Calculations on the Fe-Pt compound FePt₂ (P6̄2m) with DFT (r2SCAN) yield a reflectance trough wavelength of 500 nm and a reflectance at the dip minimum of 53 %.